Calculated properties

| compound | method | unit-cell volume [Å³] | number of formula units Z | volume per atom [Å³] |
|---|---|---|---|---|
| cubic CaSiO3 perovskite | r2SCAN meta-GGA | 45.55 | 1 | 9.110 |